First-principles data

formula	space group	functional	remark	Fermi velocity averaged over the Fermi surface [10⁵ m/s]
CuLi	Pm-3m, No. 221	PBEsol	doubtful	9.143